LiMnO2 (Pmmn) / harmonic phonons (r²SCAN+U, with PBE+U's Born charges) / r²SCAN+U mean phonon frequency ⟨ω⟩: 363 cm^-1 / highest lattice vibrational frequency from r2SCAN with a Hubbard U correction: 733 cm^-1 / zero-point energy (r2SCAN+U): 67.6 meV/atom / r2SCAN+U harmonic constant-volume heat capacity at 298 K: 76.4 J/(mol K)
PbFeGe3O7(OH)2·H2O (P21/m) / harmonic phonons (r²SCAN+U, with PBEsol+U's Born charges) / r²SCAN+U mean phonon frequency ⟨ω⟩: 652 cm^-1 / highest lattice vibrational frequency from r2SCAN with a Hubbard U correction: 3523 cm^-1 / zero-point energy (r2SCAN+U): 121.2 meV/atom / r2SCAN+U harmonic constant-volume heat capacity at 298 K: 306 J/(mol K)